Simulation summary

According to the learned potential PET-MAD, PaWB₂ in No. 62 has a height above the crystal of the lowest other structure found, in a learned potential at its own relaxed structures of 121 meV per atom.
At the the learned potential PET-OMATPES level, ScCoSn in No. 186 shows a height above the crystal of the lowest other structure found, in a learned potential at its own relaxed structures of -53 meV per atom.
According to the learned potential PET-MAD, LuPaPt₂ in No. 38 has a height above the crystal of the lowest other structure found, in a learned potential at its own relaxed structures of -9 meV per atom.